DFT results

| crystal | symmetry | functional | remark | result |
|---|---|---|---|---|
| HfTiNbSn | P4mm | HISS | - | unit cell volume (Z = 1) 77.38 Å³ |
| monoclinic manganese cadmium vanadium oxide MnCdV2O7 | C2, #5 | PET-OMat-S (machine-learned potential) | not the ground state | unit cell volume 311.5 Å³; number of formula units Z 2 |
| MnNi8Zn3N3 | Pmmm | r²SCAN | - | unit cell volume 158.2 Å³; number of formula units Z 1 |
| TlLa3O5 | R-3m | r²SCAN | - | unit cell volume (hexagonal axes, Z = 6) 973.1 Å³ |
| monoclinic La3NOS2 | C2/m, #12 | PBEsol | - | unit cell volume 622.9 Å³; number of atoms in the cell 28 |
| triclinic VIn16GdAs6Se36 | P1, #1 | r2SCAN+rVV10 | - | unit cell volume (Z = 1) 1629 Å³ |
| Rb2InSb2 | C2/m | r2SCAN+rVV10 | - | unit cell volume 746.2 Å³; number of formula units Z 4; volume per atom 37.31 Å³ |
| tetragonal LuBa2SbS2 | I4/mmm, #139 | r2SCAN+rVV10 | - | unit cell volume (Z = 2) 367.1 Å³; volume per atom 30.59 Å³ |
| tetragonal TiHfCaBaO6 | I-4, #82 | LDA | - | unit cell volume 247.8 Å³; number of formula units Z 2 |
| tetragonal intermetallic AgPdAu6 | I4/mmm, #139 | MS0 | - | unit cell volume 263.4 Å³; number of formula units Z 2 |
| tetragonal intermetallic Pt5Cu4 | I4/mmm, #139 | r²SCAN | - | unit cell volume 248.4 Å³; number of formula units Z 2 |
| Nb6Ru5Cu | Immm | r²SCAN | - | unit cell volume 375.6 Å³; number of formula units Z 2 |
| orthorhombic strontium zinc oxide SrZn2O3 | Immm, #71 | LDA | - | unit cell volume 142.0 Å³; number of formula units Z 2 |
| hexagonal W3Zr3Ge2Si | P-62m, #189 | PBEsol | - | unit cell volume (Z = 1) 151.1 Å³ |
| tetragonal thorium platinum germanide ThPt2Ge2 | I4/mmm, #139 | r2SCAN+rVV10 | - | unit cell volume 189.9 Å³; number of atoms in the cell 10 |
| cubic intermetallic CrIn | Fd-3m, #227 | r²SCAN | - | unit cell volume 305.7 Å³; number of atoms in the cell 16 |
| rhombohedral LaKSSe | R3m, #160 | PBEsol | - | unit cell volume (hexagonal axes, 12 atoms) 356.4 Å³ |
| rhombohedral intermetallic LaAgZn2 | R-3m, #166 | PET-OMat-S (machine-learned potential) | doubtful: it relaxed to a cell whose proportions differ from the given one's by over 8% | unit cell volume (hexagonal axes) 263.7 Å³; number of formula units Z 3; volume per atom 21.98 Å³ |
| trigonal gallium silicide GaSi3 | P-3m1, #164 | r²SCAN | - | unit cell volume (80 atoms) 1634 Å³; volume per atom 20.42 Å³ |
| BaSrRuO4 | I4mm | PBEsol | - | unit cell volume 197.3 Å³; number of formula units Z 2 |
| monoclinic Mn5Na2Ge2O10 | C2, #5 | r2SCAN+U | - | unit cell volume 523.6 Å³; number of formula units Z 2 |
| cubic lead silicide Pb2Si | Fm-3m, #225 | LDA | - | unit cell volume (12 atoms) 330.0 Å³ |
| orthorhombic GaInZn4Au2La2 | C222, #21 | SevenNet-0 (machine-learned potential) | - | unit cell volume (20 atoms) 420.0 Å³; volume per atom 21.00 Å³ |
| orthorhombic molybdenum cobalt germanide MoCoGe | Pnma, #62 | r²SCAN | - | unit cell volume 158.4 Å³; number of formula units Z 4 |